Computed values

moganite (SiO2) [C2/c, no. 15], -1.5% isotropic strain within the (100) plane | r2SCAN meta-GGA | softest optical mode frequency at q = 0 (negative if unstable) 67.16 cm⁻¹ | ε_∞ (isotropic average) 2.413 | mean long-wavelength refractive index 1.554 [observed: unstrained SiO2 (phase not stated): electronic permittivity = 2.37; unstrained SiO2 (quartz): refractive index = 1.544 (at 589 nm, single tabulated index)]